Calculated properties

Li4BiNb3O12 (R3) by r2SCAN meta-GGA => magnetic moment 0.00 μB/formula unit
monoclinic Sr2PuHfO6 (No. 12) by r2SCAN meta-GGA => net magnetic moment 4.0 μB/formula unit
monoclinic Ga2Nb3Br9 (No. 12) by r2SCAN+rVV10 => total magnetic moment 0.00 μB/formula unit
arupite (Ni3(PO4)2·8H2O) by r2SCAN+U+rVV10 => magnetic moment 0.00 μB per formula unit
rutile NiF2 (P42/mnm) by r2SCAN+U => magnetic moment per formula unit 0.00 μB
hauerite (MnS2) by HSEsol (remark: in its own antiferromagnetic order) => M_tot 0.00 μB per formula unit
rhombohedral FeAlO3 (No. 161) by r2SCAN+U => M_tot 0.00 μB per formula unit
rhombohedral RbRuF6 (No. 166) by HSE06 hybrid DFT (remark: other calculations of this phase find no net moment) => net magnetic moment 3.00 μB/formula unit
rhombohedral Hf8In4N5 (No. 166) by r2SCAN meta-GGA => total magnetic moment per formula unit 0.00 μB
trigonal Co2Ni7 (No. 162) by r2SCAN meta-GGA => total magnetic moment 8.78 μB per formula unit
orthorhombic CoNi3O4 (No. 65) by DFT (PBE) => magnetic moment 8.57 μB/formula unit
rhombohedral Cu2RuBr6 (No. 148) by r2SCAN meta-GGA (remark: another spin order may be lower) => magnetic moment 2.00 μB per formula unit
monoclinic CuCoGa4S8 (No. 5) by r2SCAN meta-GGA => total magnetic moment per formula unit 2.04 μB
tetragonal Fe3Mn (No. 123) by DFT (PBEsol) (remark: other calculations of this phase find no net moment) => M_tot 7.22 μB per formula unit
tetragonal Bi4Ta6Nb12O13 (No. 123) by r2SCAN meta-GGA (remark: the magnetic order is undecided) => net magnetic moment per f.u. 0.84 μ_B
orthorhombic In6Cr2SnO8 (No. 71) by r2SCAN meta-GGA (remark: another spin order may be lower) => total magnetic moment per formula unit 7.94 μB